DFT results

We ran r2SCAN+rVV10 on a tantalum arsenide (001)/Ti3AlN(110) stack and found that its minimum atom–atom distance between film and substrate is 2.49 Å and its work function difference (TaAs minus Ti3AlN) is 0.892 eV. When a pentamolybdenum trisilicide (100)/zirconium germanate (001) stack is calculated with r2SCAN+rVV10, the minimum atom–atom distance between film and substrate is 2.13 Å and the interfacial dipole is 0.0514 eV. We ran r2SCAN+rVV10 on a terbium arsenide (100)/barium indate (100) stack and found that its minimum atom–atom distance between film and substrate is 2.06 Å. We ran r2SCAN+rVV10 on a trigonal silica(01-11)/titanium dioxide (100) [P4_2/mnm] stack and found that its minimum atom–atom distance between film and substrate is 1.65 Å. We ran r2SCAN+rVV10 on a Nb2Se3(10-1)/InGaAs2(100) [zincblende (110)] stack and found that its minimum atom–atom distance between film and substrate is 3.00 Å and its interfacial dipole is 0.14 eV. When an YAG(110)/tetragonal germanium dioxide (100) stack is calculated with r2SCAN+rVV10, the minimum atom–atom distance between film and substrate is 1.82 Å. When an InGaSb2(001) [zincblende (100)]/indium arsenide (100) stack, fit 3 is calculated with r2SCAN+rVV10, the d_min across the interface is 2.49 Å. We ran r2SCAN+rVV10 on a tantalum diantimonide (10-1)/silver metagermanate (010) stack and found that its minimum atom–atom distance between film and substrate is 1.90 Å and its interfacial dipole is -0.27 eV. We ran r2SCAN+rVV10 on a copper(110)/titanium cobalt antimonide (110) stack and found that its minimum atom–atom distance between film and substrate is 2.40 Å and its interfacial dipole is 0.44 eV. When an iron(100)/strontium titanate (100) stack is calculated with r2SCAN+rVV10, the minimum atom–atom distance between film and substrate is 1.94 Å and the interfacial dipole is -0.613 eV. When a ruthenium(0001)/tin dioxide (110) stack is calculated with r2SCAN+rVV10, the minimum atom–atom distance between film and substrate is 1.97 Å and the interfacial dipole is -1.21 eV. When a molybdenum mononitride (10-10)/indium vanadate (011) stack is calculated with r2SCAN+rVV10, the minimum atom–atom distance between film and substrate is 2.00 Å and the interfacial dipole is -0.36 eV.